DFT results

Fe4Pt (No. 139) was studied in r2SCAN meta-GGA, where its total spin moment per formula unit equals 11.82 μB.
Within r2SCAN+D4, PtSeTe (No. 164) is found to have a total spin moment per formula unit of 0.00 μB.
Within r2SCANh, Au2In22Ge9S44 (P-1) is found to have a total spin moment per formula unit of 0.00 μB.
Within r2SCAN meta-GGA, L12 La3In (Pm-3m) (remark: the magnetic order is undecided) is found to have a total spin moment per formula unit of 0.95 μB.
Within r2SCAN meta-GGA, Ca3O12Ru2Tc2 (No. 1) is found to have a total spin moment per formula unit of 0.00 μB.
FeTiB2O6 (P-1) was studied in r2SCAN+U (remark: the magnetic order is undecided), where its total spin moment per formula unit equals 4.0 μB.
Al2Ga2MnRh2 (No. 99) was studied in r2SCAN meta-GGA (remark: the magnetic order is undecided), where its total spin moment per formula unit equals 0.00 μB.
BaMn2Sb2 (No. 139) was studied in revPBE+D3 (remark: D3 may have made this false; in its own antiferromagnetic order), where its total spin moment per formula unit equals 0.00 μB.
Within r2SCAN meta-GGA, CrO12Pu3Rb2 (No. 12) is found to have a total spin moment per formula unit of 8.00 μB.
KO9Sr2Ta3 (No. 164) was studied in r2SCAN meta-GGA, where its total spin moment per formula unit equals 0.00 μB.
Within r2SCAN meta-GGA, BaCa2IrLa (No. 123) is found to have a total spin moment per formula unit of 0.00 μB.
Within r2SCAN meta-GGA, GaMgMn (No. 74) is found to have a total spin moment per formula unit of 0.00 μB.